When KRbH2F4 (I422, No. 97) is calculated with PET-MAD-S 1.6 (machine-learned potential), the volume of the unit cell (16 atoms) is 230.3 Å³. When LaFeSiH (P4/nmm, No. 129) is calculated with r²SCAN, the conventional cell volume is 132.8 Å³ and the number of atoms in the cell is 8. We ran r²SCAN on RuFeSe4 (P2/m, No. 10) and found that its unit cell volume (Z = 1) is 104.8 Å³ and its volume per atom is 17.47 Å³. When TeSbI (P21/m) is calculated with r2SCAN+D4+SOC, the conventional cell volume (6 atoms) is 226.4 Å³ and the volume per atom is 37.73 Å³. When Ag2InAsS4 (I-4, No. 82) is calculated with GGA-PBEsol, the unit cell volume is 380.6 Å³ and the number of atoms in the cell is 16. When Ag2AuSiSe4 (I-42m, No. 121) is calculated with r2SCAN+rVV10, the unit cell volume (Z = 2) is 390.9 Å³. We ran GGA-PBEsol on Ti4AuZn3 (P4/mmm, No. 123) and found that its cell volume V is 121.9 Å³ and its number of atoms in the cell is 8. When α-germanium selenide is calculated with rev-vdW-DF2, the unit cell volume (8 atoms) is 187.8 Å³. When In4GaAlN6 (P3, No. 143) is calculated with GFN1-xTB (tight binding), the volume of the conventional unit cell (12 atoms) is 187.5 Å³ and the volume per atom is 15.63 Å³. We ran r²SCAN on Li5VO5 (C2/m, No. 12) and found that its unit cell volume is 191.6 Å³ and its number of formula units Z is 2. We ran r2SCAN+U on FeAlCrO4 (C2/c, No. 15) and found that its volume of the unit cell (28 atoms) is 282.8 Å³. When CrNbC2 (P-6m2, No. 187) is calculated with MACE-MPA-0 (machine-learned potential), the cell volume (4 atoms) is 39.90 Å³. We ran MACE-MPA-0 (machine-learned potential) on Cd3PbS2Te2 (Pm, No. 6) and found that its unit cell volume is 262.9 Å³, its number of formula units Z is 1 and its volume per atom is 32.87 Å³. We ran vdW-DF3-opt2 on zincblende iron mononitride (F-43m, No. 216) and found that its conventional cell volume (8 atoms) is 74.10 Å³ and its volume per atom is 9.263 Å³. We ran r²SCAN on Al2SiGeP2 (Cm, No. 8) and found that its volume of the unit cell is 252.0 Å³ and its number of atoms in the cell is 12. When Ti2CuB2 (P4/mbm) is calculated with GGA-PBEsol, the unit cell volume is 105.1 Å³ and the number of atoms in the cell is 10.